| formula | space group | functional | remark | C44 [GPa] | Poisson's ratio (Hill) | longitudinal wave velocity of the polycrystalline aggregate [km/s] | isotropic aggregate VS [km/s] | Debye characteristic temperature from elastic data [K] |
|---|---|---|---|---|---|---|---|---|
| Ga3AgFe2 | P4/mmm, No. 123 | MACE-MPA-0 (machine-learned potential) | doubtful: it relaxed to a cell whose proportions differ from the given one's by over 8% | 30.47 | 0.393 | 3.989 | 1.673 | 234.1 |